First-principles data

According to AMSET without the carriers' screening of phonons (r²SCAN's bands fitted to HSE06's, with spin-orbit coupling), PtGeTe (space group P213) (temperature: 300, bands: hse06, carriers: holes, doping: 19) has an AMSET hole drift mobility at T = 300 K of 1059 cm²/(V s), an AMSET hole mobility along the second-best axis at 300 K of 1059 cm²/(V s), a polar optical phonon (POP) fraction of intrinsic hole scattering at 300 K of 88 %, a Fröhlich scattering rate for holes in the pristine material at 300 K of 6.7 per ps, an AMSET carrier mobility at a p-type doping level of 10¹⁹ cm⁻³ and T = 300 K of 667 cm²/(V s) and an AMSET electrical conductivity at 300 K for a hole concentration of 10¹⁹ cm⁻³ of 1068 S/cm. At the AMSET without the carriers' screening of phonons (r²SCAN's bands fitted to HSE06's, with spin-orbit coupling) level, BeAg2SiTe4 (space group I-4) shows an AMSET hole drift mobility at T = 300 K of 226 cm²/(V s), a p-type PF_max (AMSET, 300 K) of 7.6 μW/(cm K²), a Seebeck coefficient calculated with AMSET at 300 K and a hole concentration of 10¹⁹ cm⁻³ of 199 μV K⁻¹, a ZT_max (p-type, T = 300 K, κph assumed) of 0.17, an AMSET hole mobility along the second-best axis at 300 K of 180 cm²/(V s) and a Fröhlich scattering rate for holes in the pristine material at 300 K of 18.9 per ps. At the AMSET without the carriers' screening of phonons (r²SCAN's bands fitted to HSE06's, with spin-orbit coupling) level, wurtzite-stannite CdLi2GeS4 (temperature: 300, bands: hse06, carriers: holes, doping: 19) shows an AMSET hole drift mobility at T = 300 K of 9 cm²/(V s), an AMSET hole mobility along the second-best axis at 300 K of 5 cm²/(V s), a polar optical phonon (POP) fraction of intrinsic hole scattering at 300 K of 90 %, a Fröhlich scattering rate for holes in the pristine material at 300 K of 129.9 per ps, an AMSET carrier mobility at a p-type doping level of 10¹⁹ cm⁻³ and T = 300 K of 6 cm²/(V s) and an AMSET electrical conductivity at 300 K for a hole concentration of 10¹⁹ cm⁻³ of 9 S/cm.